DFT results

According to r2SCAN, the (112) surface of LaAu4 [I4/mmm] has a γ_surf of 0.9 J m-2.